Simulation summary

Compound & Symmetry & Functional & Result \\
\hline
Co$_2$K$_2$O$_7$Sr$_2$ & P-31m & r²SCAN+U & unit cell volume (13 atoms) 210.3 Å³; volume per atom 16.18 Å³ \\
SrCaTa2N2O4 & Pm & GGA-PBEsol & conventional cell volume 128.4 Å³; number of formula units Z 1 \\
O$_{11}$V$_5$ & P-1 & r²SCAN & cell volume V 201.4 Å³; number of atoms in the cell 16 \\
Ag$_5$Zn$_2$ & C2/c & r²SCAN & unit-cell volume 457.2 Å³; number of atoms in the cell 28 \\